Q: What does GFN1-xTB (tight binding) give for CSi2 [#141]?
A: The unit cell volume (12 atoms) is 172.6 Å³.

Task: estimate the PET-OMat-S (machine-learned potential) result for Al2CoFe [#225].
Answer: unit cell volume 186.8 Å³ and number of formula units Z 4

Task: estimate the r2SCAN+D4 result for BeCd3TeS3 [R3m].
Answer: unit cell volume (hexagonal axes, 24 atoms) 578.4 Å³

Q: What does r2SCAN+SOC give for SnHf3O8 [#121]?
A: The unit cell volume is 269.0 Å³ and the number of formula units Z is 2.

Task: estimate the AM05 result for Zn2AuLaGe [#107].
Answer: unit cell volume (10 atoms) 196.0 Å³

Q: What does PET-OMAD-S (machine-learned potential) give for AuBa2P [#160]?
A: The unit cell volume (hexagonal axes) is 421.2 Å³ and the number of formula units Z is 3.

Task: estimate the r2SCAN meta-GGA result for PoGa2S4 [#87].
Answer: unit cell volume 348.3 Å³, number of formula units Z 2 and volume per atom 24.88 Å³

Q: What does r2SCAN+rVV10 give for CsBa2Cl5 [P21/c]?
A: The unit cell volume is 1028 Å³ and the number of atoms in the cell is 32.